Crystal  Space group  Method  Result
Ga2PN  P4/mmm  rev-vdW-DF2  unit cell volume 54.40 Å³; number of formula units Z 1
Pd2Pt  C2/m  optB86b-vdW  unit cell volume 180.2 Å³; number of atoms in the cell 12; volume per atom 15.02 Å³
orthorhombic CoIrSi2  No. 31  DFT (LDA)  unit cell volume (8 atoms) 100.1 Å³; volume per atom 12.52 Å³
Ir3Pt  P4/mmm  DFT (LDA)  unit cell volume 56.29 Å³; number of atoms in the cell 4